Simulation summary

compound; symmetry; theory; result
tetragonal Cu2CdGeTe4; I-42m; rev-vdW-DF2; cell volume V (16 atoms) 463.6 Å³
HfTi2Si6; C222; AM05; "cell volume V 259.6 Å³; number of atoms in the cell 18"
trigonal HgBiAs; P3m1; r2SCAN; conventional cell volume (Z = 1) 87.20 Å³
tetragonal Ca2ZnAs2; I4/mmm; PBEsol+D3(BJ); "cell volume 256.2 Å³; number of atoms in the cell 10"
tetragonal MoO2Se; P4/mmm; revPBE; unit cell volume (4 atoms) 74.57 Å³
tetragonal NaBaBN2; P4/nmm; r2SCAN; conventional cell volume (10 atoms) 175.2 Å³
ScSbN; Cmce; r2SCAN+rVV10; unit cell volume (Z = 32) 1738 Å³
orthorhombic Ni3GeS4; Pmm2; PET-OMat-S (machine-learned potential); "cell volume 136.7 Å³; number of atoms in the cell 8"
triclinic C28H24N6; P-1; r2SCAN+rVV10; "cell volume V (58 atoms) 522.6 Å³; volume per atom 9.010 Å³"
rhombohedral ordered Ge0.2Si0.8; R-3m; PBE; "unit cell volume (hexagonal axes) 630.3 Å³; number of atoms in the cell 30"
cubic TaFe3; Fm-3m; PET-OMat-S (machine-learned potential); "cell volume 206.6 Å³; number of formula units Z 4"
orthorhombic Ti3HfC4; Cmmm; PBEsol; "unit cell volume 169.0 Å³; number of formula units Z 2"
monoclinic As4SeS3Br4; Cm; rVV10; conventional cell volume (24 atoms) 630.4 Å³
tetragonal TmAu2; I4/mmm; optB86b-vdW; "cell volume V (Z = 2) 119.7 Å³; volume per atom 19.95 Å³"
chalcopyrite BeSiAs2; I-42d; r2SCAN; "conventional cell volume (16 atoms) 304.4 Å³; volume per atom 19.02 Å³"
orthorhombic Pb3Ge5; Pmm2; r2SCAN; "unit cell volume 235.2 Å³; number of formula units Z 1"
monoclinic Si3H2S; C2/m; HSE06+D3; unit cell volume (Z = 4) 437.8 Å³
Li2NiCl4; Cmmm; PET-OMat-S (machine-learned potential); volume of the unit cell (14 atoms) 265.4 Å³
tetragonal BaMg9In2; I41/amd; r2SCAN; "volume of the unit cell 1219 Å³; number of formula units Z 4; volume per atom 25.40 Å³"
monoclinic Rb2NaPuO4; P2/m; r2SCAN; "cell volume V 136.3 Å³; number of atoms in the cell 8"
orthorhombic YRuO3; Pnma; MACE-MPA-0 (machine-learned potential); "volume of the unit cell (20 atoms) 234.6 Å³; volume per atom 11.73 Å³"
trigonal Ba5Ta4O15; P-3m1; r2SCAN+rVV10; "conventional cell volume 340.8 Å³; number of formula units Z 1"
hexagonal ordered Ta0.25Nb0.75Te2; P-6m2; r2SCAN+rVV10; "unit cell volume 330.2 Å³; number of atoms in the cell 12"
Rb2Na2Sn2Sb2BrCl; R3m; r2SCAN; "cell volume V (hexagonal axes, 30 atoms) 1010 Å³; volume per atom 33.67 Å³"